DFT results

Formula	Space group	Method	Mean interband ε2 from 800 to 2500 nm
TbCo2B2	I4/mmm	r2SCAN meta-GGA	23
Cu4Au5Ga	P4/mmm	r2SCAN meta-GGA	23
N2 Zr3	P3̄m1, No. 164	r2SCAN meta-GGA	36
Fe2 Ta1 Ti3	P4/mmm, No. 123	r2SCAN meta-GGA	42
As2 Hf1 Ti1	P3̄m1, No. 164	r2SCAN meta-GGA	37
Ga2 Pd1 Sc2	P4/mbm, No. 127	r2SCAN meta-GGA	32
Be3 Ti1	R3̄m, No. 166	r2SCAN meta-GGA	33
Ge2 Ir1 Mg8	C2/m, No. 12	r2SCAN meta-GGA	24